DFT results

Within r²SCAN, Rb2PtI6 (Fm-3m) is found to have a unit cell volume (36 atoms) of 1472 Å³.